{"formula": "Zr6RuPd", "sg": "I4/mmm", "xc": "DFT-r2SCAN", "unit cell volume (Z = 2) [Å³]": 327.2}
{"formula": "triclinic W3O6(BO3)2", "sg": "#1", "xc": "r2SCAN+U", "unit cell volume [Å³]": 207.6, "number of formula units Z": 1}
{"formula": "orthorhombic K2TeOF4", "sg": "#63", "xc": "PET-OMat-S (machine-learned potential)", "unit cell volume [Å³]": 619.7, "number of atoms in the cell": 32, "volume per atom [Å³]": 19.37}
{"formula": "trigonal BaMgAg2Nb2O8", "sg": "#147", "xc": "SevenNet-0 (machine-learned potential)", "unit cell volume [Å³]": 215.5, "number of atoms in the cell": 14, "volume per atom [Å³]": 15.39}
{"formula": "B1 ZnO", "xc": "r2SCAN+D3(BJ)", "unit cell volume (Z = 4) [Å³]": 76.84}
{"formula": "rhombohedral Cs3(B12H12)I", "sg": "#166", "xc": "DFT-r2SCAN", "unit cell volume (hexagonal axes, Z = 3) [Å³]": 1196, "volume per atom [Å³]": 14.24}
{"formula": "trigonal Cd4Zn2Se5Te", "sg": "#156", "xc": "HISS+SOC", "unit cell volume [Å³]": 330.1, "number of formula units Z": 1}
{"formula": "MgPd5P", "sg": "P4/mmm", "xc": "optB86b-vdW", "unit cell volume [Å³]": 105.7, "number of atoms in the cell": 7, "volume per atom [Å³]": 15.10}
{"formula": "tetragonal In2TeS2", "sg": "#109", "xc": "r2SCAN+rVV10", "unit cell volume [Å³]": 619.6, "number of formula units Z": 4}
{"formula": "orthorhombic HgSc2HfS6", "sg": "#74", "xc": "DFT-r2SCAN", "unit cell volume (Z = 8) [Å³]": 1838}
{"formula": "SrGe2Te3", "sg": "Immm", "xc": "PET-OMat-S (machine-learned potential)", "unit cell volume [Å³]": 375.4, "number of atoms in the cell": 12, "volume per atom [Å³]": 31.29}
{"formula": "rhombohedral CuS", "sg": "#166", "xc": "DFT-r2SCAN", "unit cell volume (hexagonal axes, 60 atoms) [Å³]": 1037, "volume per atom [Å³]": 17.29}